Simulation summary

Calculations on Ga1 S2 Se2 V1 [P-6m2, hexagonal] with PBE+D3(BJ) yield a volume of the conventional unit cell of 111.0 Å³ and a number of atoms in the cell of 6. With PET-OMat-S (machine-learned potential), we obtain for Au2 Cu1 In1 [I4/mmm, tetragonal] a volume of the unit cell of 139.3 Å³ and a number of atoms in the cell of 8. With r2SCAN, we obtain for La5 Pd2 Sb1 [I4/mcm, tetragonal] a unit cell volume of 954.9 Å³ and a number of formula units Z of 4. Calculations on Ga1 Se2 Y3 [Immm, orthorhombic] with PET-OMAD-S (machine-learned potential) yield a volume of the unit cell of 284.5 Å³ and a number of formula units Z of 2. With PBEsol, we obtain for MnP-type PtGe a cell volume V of 129.5 Å³ and a number of atoms in the cell of 8. With HSE06+D3, we obtain for C1 S2 [Cmce, orthorhombic] a unit cell volume (Z = 4) of 354.2 Å³ and a volume per atom of 29.52 Å³. Calculations on Zr2TaNbGe2 [Immm] with PET-OMat-S (machine-learned potential) yield a unit cell volume of 225.7 Å³, a number of formula units Z of 2 and a volume per atom of 18.81 Å³. Calculations on Ba3 Fe1 O9 Ta2 [P-3m1, trigonal] with r2SCAN yield a conventional cell volume (Z = 1) of 207.2 Å³. With r2SCAN, we obtain for Sc3IrZn2 [P-3m1] a conventional cell volume of 105.8 Å³, a number of atoms in the cell of 6 and a volume per atom of 17.63 Å³. With PET-OMat-S (machine-learned potential), we obtain for Sc2InAl3N6 [Cm] a cell volume of 248.2 Å³ and a number of formula units Z of 2. Calculations on Cu4 S6 Si1 Sn1 [Cm, monoclinic] with PBEsol+D3 yield a unit-cell volume of 431.8 Å³ and a number of formula units Z of 2. With PBEsol, we obtain for CeBr3 [P63/m] a cell volume of 236.3 Å³ and a number of atoms in the cell of 8. With r2SCAN+rVV10, we obtain for Ag1 K2 S4 V1 [Fddd, orthorhombic] a unit cell volume of 1651 Å³ and a number of atoms in the cell of 64. Calculations on Pd2 Si3 Zr1 [I4/mmm, tetragonal] with r2SCAN yield a volume of the unit cell (Z = 4) of 388.4 Å³. With r2SCAN, we obtain for YFe10Ge2 [I4/mmm] a cell volume V (26 atoms) of 360.4 Å³ and a volume per atom of 13.86 Å³. Calculations on bcc Na with optB88-vdW yield a volume of the conventional unit cell of 71.30 Å³ and a number of atoms in the cell of 2.